crystal	space group	functional	remark	result
HfSb	Fm-3m	DFT (r2SCAN)	-	unit cell volume (Z = 4) 193.8 Å³
zinc-blende boron phosphide	-	WC	-	unit-cell volume (Z = 4) 92.80 Å³
TlPd3O4	Fm-3m	DFT (r2SCAN)	-	volume of the conventional unit cell (Z = 8) 891.5 Å³
Ca4ScNbSe8	C2/m	DFT (PBEsol)	-	cell volume 735.3 Å³; number of formula units Z 2
Zr5Mo	C2/m	r2SCAN+D3(BJ)-ATM	-	cell volume V 258.6 Å³; number of atoms in the cell 12
PdB3	C2/m	DFT (r2SCAN)	-	unit cell volume 281.9 Å³; number of formula units Z 8
ZnHfN2	P3m1	B3PW91	-	unit cell volume (Z = 1) 48.25 Å³
RhPd3Zn4	P4/mmm	HSEsol	-	conventional cell volume 107.5 Å³; number of formula units Z 1
gold(II) sulfate	I-4	hybrid DFT (HSE06)	-	volume of the unit cell 168.9 Å³; number of atoms in the cell 12
KLiZnTe2	C2/m	DFT (PBEsol)	-	cell volume V (20 atoms) 575.0 Å³
HgCd3Se2Te2	R3m	DFT (r2SCAN)	-	conventional cell volume (hexagonal axes, 24 atoms) 771.0 Å³
Cu2InAlS2Se2	C2	DFT (r2SCAN)	-	unit cell volume (16 atoms) 341.1 Å³
Ag3(PF6)Cl2	C2/m	DFT (r2SCAN)	-	conventional cell volume 396.2 Å³; number of atoms in the cell 24; volume per atom 16.51 Å³
silicon carbide	Pbca	DFT (r2SCAN)	-	unit cell volume 502.1 Å³; number of formula units Z 24
scandium iodide	R-3	MACE-MPA-0+D3(BJ) (machine-learned potential)	-	unit cell volume (hexagonal axes) 888.4 Å³; number of atoms in the cell 24; volume per atom 37.02 Å³
HfZr2TiO8	P-1	DFT (r2SCAN)	-	unit cell volume 257.0 Å³; number of formula units Z 2; volume per atom 10.71 Å³
TlHCl	I4/mmm	DFT (r2SCAN)	doubtful: two programs disagree under PBEsol	unit cell volume (Z = 4) 351.5 Å³; volume per atom 29.29 Å³
AgSbOS	P4/nmm	HSE06+D3	-	cell volume 131.1 Å³; number of atoms in the cell 8
Sb2POBr	P4/nmm	DFT (PBEsol)	-	cell volume V 217.3 Å³; number of formula units Z 2; volume per atom 21.73 Å³
indium(III) oxide	C2/m	DFT (PBE)	-	volume of the conventional unit cell (20 atoms) 275.6 Å³
1H-CaAlSi	P-6m2	r2SCAN+rVV10	-	unit cell volume (3 atoms) 66.33 Å³; volume per atom 22.11 Å³
YPt2Al	P63/mmc	DFT (r2SCAN)	-	conventional cell volume (8 atoms) 149.1 Å³
TlAsS2	R3m	MACE-MPA-0 (machine-learned potential)	-	cell volume (hexagonal axes, 12 atoms) 285.5 Å³
PbSnSe3	P21/m	r2SCAN+rVV10	-	conventional cell volume (Z = 2) 293.4 Å³